Computed values

r²SCAN gives monoclinic CsNH2SO3 (P21/c) a square root of the a-axis mean-square displacement of H at 298 K of 0.205 Å, an rms vibrational amplitude of H in the b direction at 298 K of 0.217 Å, an rms displacement of H along c at 298 K of 0.183 Å, a square root of the a-axis mean-square displacement of S at 298 K of 0.131 Å, an rms vibrational amplitude of S in the b direction at 298 K of 0.137 Å and an rms displacement of S along c at 298 K of 0.141 Å. r²SCAN predicts that monoclinic Ca2B2O5 (P21/c) has a square root of the a-axis mean-square displacement of O at 298 K of 0.111 Å, an rms vibrational amplitude of O in the b direction at 298 K of 0.089 Å and an rms displacement of O along c at 298 K of 0.087 Å.